compound; symmetry; system; functional; remark; energy of defect formation with the Fermi level at the gap centre [eV]
MgSeO3; No. 62; S atom occupying an O lattice site, 8d (0.18, 0.08, 0.36), at the defect's most favourable chemical potentials; r²SCAN with HSE06 band edges; further charges may be stable; 4.73
RuPS; No. 14; Cl atom occupying a S lattice site, under the most favorable growth conditions for the defect; r²SCAN with HSE06 band edges; -; 1.56
scandium selenide Sc2Se3; No. 70; F atom occupying a Se lattice site, Wyckoff position 32h (0.12, 0.37, 0.21), at the chemical potential limit most favourable to the defect; r²SCAN with HSE06 band edges; further charges may be stable; 0.50
bismuth indium sulfide Bi3In5S12; No. 12; N atom occupying a S lattice site, 4i site, fractional coordinates 0.19, 0, 0.35, growth regime where this defect forms most readily; r²SCAN with HSE06 band edges; -; 2.76